Computed values

1. Na₃Sm₂(BO₃)₃ [C2]: r2SCAN (remark: 4f moments left out) total spin moment 0.00 μB/formula unit